Simulation summary

## Fm-3m Ag(111) on P-3m1 MgCl2(0001)
r2SCAN+rVV10 results
shortest interatomic distance across the interface: 3.23 Å
interface dipole potential step ΔV: 0.716 eV

## Ni (111)/rhombohedral perovskite-structured LaAlO₃ (10−14)
r2SCAN+rVV10 results
equilibrium interface separation d_eq: 1.58 Å